Computed values

Crystal  Space group  Case  Method  Remark  Result
AlLu3O6  R-3  (21-34) slab  r²SCAN+rVV10  about 0.3 eV less on a face of like energy  semilocal electron affinity χ = E_vac − E_C 0.66 eV; surface ionisation potential from a semi-local functional 5.54 eV
La6CrGe2Se14  P1  -  r²SCAN+rVV10  -  300 K effective density of valence-band states N_V 2.1e+20 per cm³; energy separation to the next valence band of the same spin 0.93 eV; energy distance to the opposite-spin VBM 1.09 eV